Calculated properties

CsCl-type caesium iodide in #221 by SevenNet-l3i5 (machine-learned potential) => volume of the conventional unit cell 101.9 Å³, number of atoms in the cell 2, volume per atom 50.97 Å³
GaHgNi in #131 by DFT-PBEsol => conventional cell volume 102.6 Å³, number of atoms in the cell 6
HfLa in #221 by DFT-PBEsol => unit cell volume 52.58 Å³, number of atoms in the cell 2
luzonite-type AlGa3As4 by DFT-r2SCAN => conventional cell volume 182.3 Å³, number of formula units Z 1
SnCl3 in #146 by r2SCAN+rVV10 => cell volume (hexagonal axes, Z = 6) 683.8 Å³
Al2AgAuO4 in P-6m2 by SevenNet-l3i5 (machine-learned potential) => unit cell volume (Z = 1) 91.77 Å³
TaRh2 in I41/amd by r2SCAN+SOC => cell volume V 357.3 Å³, number of formula units Z 8
zinc-blende gallium(III) nitride by DFT-PBE => volume of the conventional unit cell 94.14 Å³, number of atoms in the cell 8
ZnCsP in #187 by r2SCAN+rVV10 => conventional cell volume (Z = 1) 82.98 Å³, volume per atom 27.66 Å³
Al9Ba5 in #166 by DFT-r2SCAN => unit cell volume (hexagonal axes, Z = 3) 1174 Å³
TaGeSi in P3212 by DFT-r2SCAN => volume of the unit cell 137.0 Å³, number of atoms in the cell 9
FeCuLiF6 in #3 by r2SCAN+U => volume of the conventional unit cell 191.9 Å³, number of atoms in the cell 18
NbTaSe in #129 by r2SCAN+rVV10 => unit cell volume (6 atoms) 112.9 Å³, volume per atom 18.82 Å³
SiBrCl in #11 by r2SCAN+D4 => volume of the conventional unit cell 182.5 Å³, number of atoms in the cell 6
Heusler MnPd2Ge by DFT-r2SCAN => unit cell volume (16 atoms) 237.1 Å³
Yb6Nb13C18 in R-3m by DFT-r2SCAN => unit cell volume (hexagonal axes) 1374 Å³, number of atoms in the cell 111
LaSr in #187 by PET-MAD-S 1.6 (machine-learned potential) => unit cell volume 85.15 Å³, number of atoms in the cell 2
zinc(II) selenide in #225 by SevenNet-l3i5 (machine-learned potential) => volume of the conventional unit cell 155.3 Å³, number of formula units Z 4
C7H5Cl2NS in #14 by r2SCAN+rVV10 => cell volume V 818.6 Å³, number of formula units Z 4
Fe6ZnP4 in Amm2 by DFT-r2SCAN => cell volume (Z = 2) 259.6 Å³
FeCoNi2 in Cmmm by PET-OMat-S (machine-learned potential) => cell volume (Z = 2) 88.18 Å³
Li4OI2 in I4/mmm by r2SCAN+rVV10 => unit cell volume (14 atoms) 256.1 Å³
AlFeTh in #189 by DFT-r2SCAN => conventional cell volume 179.8 Å³, number of formula units Z 3, volume per atom 19.98 Å³
Ru(SO4)2 in C2/m by r2SCAN+rVV10 => unit-cell volume 279.8 Å³, number of atoms in the cell 22, volume per atom 12.72 Å³